hybrid DFT (HSE06) predicts that La6SbAs3Se2 (#5) has an enthalpy of formation of -1.9 eV per atom.

DFT (r2SCAN) predicts that HfTi2N4 (#166) has an enthalpy of formation of -1.6 eV per atom.